crystal  space group  functional  unit cell volume (16 atoms) [Å³]
GaBSi₄Sb₂  I4̄, no. 82  PET-MAD-S 1.6 (machine-learned potential)  339.4